## KSmPdO<sub>3</sub> (space group C2/m)
DFT-r2SCAN results
isochoric heat capacity (50 K): 28.2 J/(mol K)
isochoric heat capacity (100 K): 67.2 J/(mol K)
isochoric heat capacity (200 K): 108.6 J/(mol K)
isochoric heat capacity (298 K): 126.6 J/(mol K)
isochoric heat capacity (600 K): 142.8 J/(mol K)
isochoric heat capacity (1000 K): 147.0 J/(mol K)

## Sr<sub>2</sub>CuO<sub>3</sub> (distrontium cuprate) (space group Immm)
DFT-r2SCAN results
isochoric heat capacity (50 K): 21.6 J/(mol K)
isochoric heat capacity (100 K): 63.0 J/(mol K)
isochoric heat capacity (200 K): 109.8 J/(mol K)
isochoric heat capacity (298 K): 128.4 J/(mol K)
isochoric heat capacity (600 K): 144.0 J/(mol K)
isochoric heat capacity (1000 K): 147.6 J/(mol K)

## Ac<sub>4</sub>O<sub>2</sub>S<sub>3</sub>F<sub>2</sub> (space group P-3m1)
DFT-r2SCAN results
isochoric heat capacity (50 K): 72 J/(mol K)
isochoric heat capacity (100 K): 152 J/(mol K)
isochoric heat capacity (200 K): 226 J/(mol K)
isochoric heat capacity (298 K): 250 J/(mol K)
isochoric heat capacity (600 K): 267 J/(mol K)
isochoric heat capacity (1000 K): 272 J/(mol K)

## RbSr(CO<sub>3</sub>)F (space group P-6m2)
DFT-r2SCAN results
isochoric heat capacity (50 K): 45.5 J/(mol K)
isochoric heat capacity (100 K): 86.1 J/(mol K)
isochoric heat capacity (200 K): 114.8 J/(mol K)
isochoric heat capacity (298 K): 129.5 J/(mol K)
isochoric heat capacity (600 K): 153.3 J/(mol K)
isochoric heat capacity (1000 K): 165.2 J/(mol K)

## KScHBP<sub>2</sub>O<sub>9</sub> (space group P-1)
DFT-r2SCAN results
isochoric heat capacity (50 K): 34 J/(mol K)
isochoric heat capacity (100 K): 90 J/(mol K)
isochoric heat capacity (200 K): 172 J/(mol K)
isochoric heat capacity (298 K): 226 J/(mol K)
isochoric heat capacity (600 K): 309 J/(mol K)
isochoric heat capacity (1000 K): 344 J/(mol K)

## stannite-type Cu<sub>2</sub>HgSiTe<sub>4</sub>
r2SCAN+rVV10 results
isochoric heat capacity (50 K): 88.0 J/(mol K)
isochoric heat capacity (100 K): 144.8 J/(mol K)
isochoric heat capacity (200 K): 180.0 J/(mol K)
isochoric heat capacity (298 K): 189.6 J/(mol K)
isochoric heat capacity (600 K): 196.8 J/(mol K)
isochoric heat capacity (1000 K): 198.4 J/(mol K)

## Sr<sub>2</sub>CaWO<sub>6</sub> (space group P2<sub>1</sub>/c)
DFT-r2SCAN results
isochoric heat capacity (50 K): 41 J/(mol K)
isochoric heat capacity (100 K): 97 J/(mol K)
isochoric heat capacity (200 K): 166 J/(mol K)
isochoric heat capacity (298 K): 200 J/(mol K)
isochoric heat capacity (600 K): 234 J/(mol K)
isochoric heat capacity (1000 K): 244 J/(mol K)

## LuBiO<sub>3</sub> (space group Pnma)
DFT-r2SCAN results
isochoric heat capacity (50 K): 27.5 J/(mol K)
isochoric heat capacity (100 K): 56.5 J/(mol K)
isochoric heat capacity (200 K): 90.5 J/(mol K)
isochoric heat capacity (298 K): 106.0 J/(mol K)
isochoric heat capacity (600 K): 119.5 J/(mol K)
isochoric heat capacity (1000 K): 122.5 J/(mol K)

## Sr<sub>5</sub>Au<sub>2</sub>O<sub>8</sub> (space group I4/mmm)
DFT-r2SCAN results
isochoric heat capacity (50 K): 75 J/(mol K)
isochoric heat capacity (100 K): 166 J/(mol K)
isochoric heat capacity (200 K): 270 J/(mol K)
isochoric heat capacity (298 K): 316 J/(mol K)
isochoric heat capacity (600 K): 357 J/(mol K)
isochoric heat capacity (1000 K): 368 J/(mol K)

## Ag<sub>2</sub>In<sub>2</sub>GeS<sub>6</sub> (space group Cc)
DFT-r2SCAN results
isochoric heat capacity (50 K): 97 J/(mol K)
isochoric heat capacity (100 K): 163 J/(mol K)
isochoric heat capacity (200 K): 229 J/(mol K)
isochoric heat capacity (298 K): 251 J/(mol K)
isochoric heat capacity (600 K): 268 J/(mol K)
isochoric heat capacity (1000 K): 272 J/(mol K)

## SrB5O7F3 (space group Cmc21)
DFT-r2SCAN results
isochoric heat capacity (50 K): 35 J/(mol K)
isochoric heat capacity (100 K): 85 J/(mol K)
isochoric heat capacity (200 K): 160 J/(mol K)
isochoric heat capacity (298 K): 219 J/(mol K)
isochoric heat capacity (600 K): 322 J/(mol K)
isochoric heat capacity (1000 K): 366 J/(mol K)

## low-temperature Ru<sub>2</sub>Ge<sub>3</sub>
DFT-r2SCAN results
isochoric heat capacity (50 K): 26.0 J/(mol K)
isochoric heat capacity (100 K): 69.5 J/(mol K)
isochoric heat capacity (200 K): 105.0 J/(mol K)
isochoric heat capacity (298 K): 115.0 J/(mol K)
isochoric heat capacity (600 K): 122.0 J/(mol K)
isochoric heat capacity (1000 K): 124.0 J/(mol K)